Simulation summary

At the DFT-r2SCAN level, YPdIn (P-62m) shows a superconducting Tc for a Coulomb pseudopotential of 0.10 of 5.2 K and a superconducting Tc for a Coulomb pseudopotential of 0.16 of 2.8 K.

According to PBEsol with spin–orbit coupling, Y3Ir2In3 (P-62m) has a superconducting Tc for a Coulomb pseudopotential of 0.10 of 1.9 K and a superconducting Tc for a Coulomb pseudopotential of 0.16 of 0.72 K.

According to PBEsol with spin–orbit coupling, ZrPtAl (P-62m, no. 189) has a superconducting Tc for a Coulomb pseudopotential of 0.10 of 3.1 K and a superconducting Tc for a Coulomb pseudopotential of 0.16 of 1.4 K.

At the DFT-r2SCAN level, CaNi2Si (P63/mmc) shows a superconducting Tc for a Coulomb pseudopotential of 0.10 of 0.32 K and a superconducting Tc for a Coulomb pseudopotential of 0.16 of 0.00 K.

According to DFT-r2SCAN, LaPd4In2 (I4/mmm, no. 139) has a superconducting Tc for a Coulomb pseudopotential of 0.10 of 0.34 K and a superconducting Tc for a Coulomb pseudopotential of 0.16 of 0.00 K.

According to PBEsol with spin–orbit coupling, SrPtIn2 (Cmcm, no. 63) has a superconducting Tc for a Coulomb pseudopotential of 0.10 of 0.00 K and a superconducting Tc for a Coulomb pseudopotential of 0.16 of 0.00 K.

At the DFT-r2SCAN level, YPt4Au (F-43m, no. 216) shows a superconducting Tc for a Coulomb pseudopotential of 0.10 of 1.2 K and a superconducting Tc for a Coulomb pseudopotential of 0.16 of 0.48 K.

At the DFT-r2SCAN level, La4Rh7Bi6 (Im-3m, no. 229) shows a superconducting Tc for a Coulomb pseudopotential of 0.10 of 1.5 K and a superconducting Tc for a Coulomb pseudopotential of 0.16 of 0.49 K.

At the PBEsol with spin–orbit coupling level, Nb2SnC MAX phase shows a superconducting Tc for a Coulomb pseudopotential of 0.10 of 1.0 K and a superconducting Tc for a Coulomb pseudopotential of 0.16 of 0.15 K.

At the DFT-r2SCAN level, 1T-RhTe2 (P-3m1) shows a superconducting Tc for a Coulomb pseudopotential of 0.10 of 5.0 K and a superconducting Tc for a Coulomb pseudopotential of 0.16 of 3.0 K.